Simulation summary

formula  symmetry  functional  result
K₄CuCl₅  No. 13  r2SCAN  cell volume V 609.4 Å³; number of formula units Z 2
Mg₂ZnCd₂O₅  No. 44  r2SCAN  cell volume V 268.3 Å³; number of formula units Z 2
Ga₄N₃As  No. 156  r2SCAN  cell volume V 110.2 Å³; number of atoms in the cell 8
GaAl₃As₂Sb₂  No. 6  MS2  cell volume V (8 atoms) 206.1 Å³
GaAlAs2  Pmn21  r2SCAN  cell volume V 182.5 Å³; number of atoms in the cell 8
CaRhO₂S  No. 123  PBE  cell volume V (Z = 1) 76.02 Å³
anti-CdI2-type Ag₂F  -  SevenNet-0 (machine-learned potential)  cell volume V (Z = 1) 46.79 Å³; volume per atom 15.60 Å³
CoPdN₃  No. 161  PBEsol  cell volume V (hexagonal axes) 282.2 Å³; number of formula units Z 6
Co₃Se₄  No. 11  r2SCAN  cell volume V 269.2 Å³; number of atoms in the cell 14; volume per atom 19.23 Å³
SnZn₂HgS₄  No. 111  rev-vdW-DF2  cell volume V 195.2 Å³; number of atoms in the cell 8
RbMnHfF7  Cmcm  r²SCAN+U  cell volume V 602.8 Å³; number of formula units Z 4
Be₂Cd₂STe₃  No. 115  MS0  cell volume V 205.5 Å³; number of formula units Z 1
Rb₂Ag₂SiTe₄  No. 13  r²SCAN+rVV10  cell volume V (Z = 2) 587.3 Å³
La₃RhAu  No. 63  PET-MAD-S 1.6 (machine-learned potential)  cell volume V 583.1 Å³; number of formula units Z 4; volume per atom 29.16 Å³
K₂SnAs₂  No. 72  PET-MAD-S 1.6 (machine-learned potential)  cell volume V (Z = 4) 682.1 Å³
Hf₂Zr₂AuCu  No. 12  PBEsol  cell volume V 231.7 Å³; number of formula units Z 2